Computed values

When Be8SiC5 (P-4m2) is calculated with DFT (r2SCAN), the unit cell volume is 202.7 Å³ and the number of atoms in the cell is 28.
We ran DFT (r2SCAN) on SnSi2O5 (C2/c) and found that its unit cell volume is 444.5 Å³ and its number of formula units Z is 4.
When the Nb-Sn compound NbSn2 (I4/mmm) is calculated with DFT (PBEsol), the unit cell volume (6 atoms) is 121.8 Å³.
We ran DFT (r2SCAN) on BaPt2P4 (Immm) and found that its unit cell volume is 278.1 Å³, its number of atoms in the cell is 14 and its volume per atom is 19.86 Å³.